Calculated properties

| crystal | theory | shift of the nitrogen 1s core level [eV] | 2p core-level shift (CLS) of the right-hand silicon atom [eV] |
|---|---|---|---|
| NC–Si–Si–F dimer with S inserted into the dimer bond (−2% applied strain) | VASP (PBE, initial state) | -0.89 | 0.84 |
| +0.5% strained HS-Si-NH-Si-Br dimer structure | VASP (PBE, half hole) | -1.33 | 1.06 |
| H3C–Si–NH–Si–CCH dimers at +1.5% strain | VASP (PBE, half hole) | -1.24 | 1.09 |